Simulation summary

Task: estimate the HSEsol result for InAl31Sb16P16 [C2].
Answer: cell volume V (128 atoms) 3099 Å³

Task: estimate the HSE06 result for La2O12Te3 [C2/c].
Answer: cell volume V (68 atoms) 1038 Å³

Q: What does r2SCAN give for N4OsSr2 [P21/m]?
A: The cell volume V is 241.6 Å³, the number of formula units Z is 2 and the volume per atom is 17.26 Å³.

Q: What does r2SCAN give for F2I2Ru [Cmmm]?
A: The cell volume V (10 atoms) is 249.8 Å³.

Task: estimate the r2SCAN+rVV10 result for gold difluoride [Cmce].
Answer: cell volume V (12 atoms) 178.9 Å³ and volume per atom 14.91 Å³

Q: What does r2SCAN+rVV10 give for S6Ta2Zr [C2/m]?
A: The cell volume V is 367.2 Å³ and the number of formula units Z is 2.

Q: What does SevenNet-l3i5 (machine-learned potential) give for CsCl-type SmTl?
A: The cell volume V is 57.84 Å³ and the number of atoms in the cell is 2.

Q: What does MS1 give for Fe2NiPb [P4/mmm]?
A: The cell volume V is 56.89 Å³, the number of atoms in the cell is 4 and the volume per atom is 14.22 Å³.

Q: What does PET-OMat-S (machine-learned potential) give for Cu2LiO4Sc [P4/mmm]?
A: The cell volume V is 83.41 Å³, the number of atoms in the cell is 8 and the volume per atom is 10.43 Å³.

Task: estimate the r2SCAN+U result for Ca4MnNi4O28P7 [P1].
Answer: cell volume V 501.6 Å³, number of formula units Z 1 and volume per atom 11.40 Å³

Task: estimate the HSE06 result for AlGaPd2 [Cmcm].
Answer: cell volume V 229.9 Å³ and number of atoms in the cell 16

Task: estimate the WC result for cadmium metasilicate [R-3].
Answer: cell volume V (hexagonal axes) 314.3 Å³, number of formula units Z 6 and volume per atom 10.48 Å³

Task: estimate the r2SCAN result for ErN6Tm5 [C2/m].
Answer: cell volume V 329.5 Å³, number of formula units Z 2 and volume per atom 13.73 Å³

Task: estimate the r2SCAN result for CoAl [P213].
Answer: cell volume V (8 atoms) 95.15 Å³

Q: What does SevenNet-0+D3(BJ) (machine-learned potential) give for CdGeO7SiSn [P1]?
A: The cell volume V (11 atoms) is 139.8 Å³ and the volume per atom is 12.71 Å³.

Q: What does SevenNet-0 (machine-learned potential) give for lithium oxybromide antiperovskite?
A: The cell volume V is 63.84 Å³ and the number of formula units Z is 1.

Q: What does rVV10 give for Ga2In2STe3 [P3m1]?
A: The cell volume V (8 atoms) is 255.3 Å³ and the volume per atom is 31.91 Å³.

Task: estimate the MACE-MPA-0 (machine-learned potential) result for Ca2AlNbO6 [P21/c].
Answer: cell volume V (20 atoms) 229.2 Å³

Q: What does r2SCAN+rVV10 give for As2Cr2Sc [I4/mmm]?
A: The cell volume V (Z = 2) is 169.8 Å³ and the volume per atom is 16.98 Å³.

Q: What does r2SCAN give for Ti2RhPt5 [Pbam]?
A: The cell volume V (Z = 2) is 237.4 Å³.

Task: estimate the PBE result for GeSc2Se2Te2 [I-4m2].
Answer: cell volume V (Z = 2) 373.8 Å³ and volume per atom 26.70 Å³

Q: What does SCAN+rVV10 give for rocksalt tin telluride [Fm-3m]?
A: The cell volume V is 250.4 Å³, the number of formula units Z is 4 and the volume per atom is 31.30 Å³.

Q: What does r2SCAN give for scandium vanadate [C2/m]?
A: The cell volume V is 304.6 Å³, the number of formula units Z is 4 and the volume per atom is 12.69 Å³.

Task: estimate the rVV10 result for C14H4S12 [P-1].
Answer: cell volume V 454.7 Å³, number of formula units Z 1 and volume per atom 15.16 Å³

Q: What does r2SCAN give for AlAs3KNa5 [P-1]?
A: The cell volume V (20 atoms) is 488.0 Å³ and the volume per atom is 24.40 Å³.

Task: estimate the r2SCAN+U result for manganese(III) oxide [P-31c].
Answer: cell volume V (Z = 4) 206.8 Å³

Task: estimate the r2SCAN result for Ru3SnTa2TiW3 [P4/nmm].
Answer: cell volume V (Z = 2) 317.2 Å³

Task: estimate the LDA result for NaZn2Ga2 [I4/mmm].
Answer: cell volume V (Z = 2) 175.5 Å³

Q: What does r2SCAN give for PdHf2O6 [Pca21]?
A: The cell volume V is 802.1 Å³ and the number of atoms in the cell is 72.

Q: What does HSEsol give for As2Rb2S6Sn [P-3]?
A: The cell volume V (11 atoms) is 289.3 Å³.

Q: What does HSE06 give for AsGa2In2P3 [R3m]?
A: The cell volume V (hexagonal axes, 24 atoms) is 573.7 Å³.

Task: estimate the PBEsol result for PtS7Sn3Te [R3m].
Answer: cell volume V (hexagonal axes, Z = 3) 858.7 Å³ and volume per atom 23.85 Å³